First-principles data

formula; space group; case; theory; mean free path above which phonons carry half of the heat at 300 K (Boltzmann transport, r²SCAN) [nm]
ZnICl; Pna2_1, #33; temperature: 300; r²SCAN; 10.9